Simulation summary

formula & space group & method & remark & result \\
\hline
In$_2$PdSc & Cmcm & MACE-MPA-0 (machine-learned potential) & - & volume of the conventional unit cell 335.1 Å³; number of atoms in the cell 16 \\
zircon-type LuVO4 & I41/amd & DFT-LDA & - & volume of the conventional unit cell 292.8 Å³; number of atoms in the cell 24 \\
NdIrGe & Pnma & r2SCAN meta-GGA & - & volume of the conventional unit cell 240.6 Å³; number of formula units Z 4 \\
Sr2Sb2Te3 & R-3m & rev-vdW-DF2 & - & volume of the conventional unit cell (hexagonal axes) 828.7 Å³; number of formula units Z 3 \\
HfZr2Nb6Mo3 & Cmmm & r2SCAN meta-GGA & - & volume of the conventional unit cell 443.2 Å³; number of formula units Z 2; volume per atom 18.47 Å³ \\
Co$_3$LaPd$_2$ & Cmmm & HSE06 hybrid DFT & doubtful: the cells may be in different spin or electronic states, so their differences needn't come from the stated change & volume of the conventional unit cell 207.6 Å³; number of formula units Z 2 \\
Cl$_6$Fr$_2$InLa & Fm-3m & r2SCAN+rVV10 & - & volume of the conventional unit cell (Z = 4) 1519 Å³ \\
CdMg$_3$O$_4$ & R3m & DFT (PBEsol) & - & volume of the conventional unit cell (hexagonal axes, 24 atoms) 309.9 Å³ \\
AlBGaInSb$_4$ & Pm & HSE06 hybrid DFT & - & volume of the conventional unit cell (Z = 1) 218.6 Å³ \\
S$_2$SnSr & Cm & vdW-DF & - & volume of the conventional unit cell 229.0 Å³; number of atoms in the cell 8 \\
Ba$_3$La & Pmm2 & mBEEF & - & volume of the conventional unit cell (Z = 1) 225.1 Å³ \\
GaIrRhZn & F-43m & DFT (PBEsol) & - & volume of the conventional unit cell 213.6 Å³; number of formula units Z 4 \\
MgZnAsCl & P3m1 & r2SCAN meta-GGA & doubtful: the cell's symmetry or starting geometry may have kept it from a lower structure & volume of the conventional unit cell (4 atoms) 103.5 Å³ \\
B$_4$N$_3$P & Amm2 & GFN1-xTB (tight binding) & - & volume of the conventional unit cell 119.2 Å³; number of atoms in the cell 16 \\
hexagonal Na$_3$Sb & P6$_3$/mmc & PET-OMAD-S (machine-learned potential) & - & volume of the conventional unit cell (8 atoms) 231.2 Å³ \\
CPSc$_3$ & Cmcm & HSE12 & - & volume of the conventional unit cell 330.5 Å³; number of formula units Z 4 \\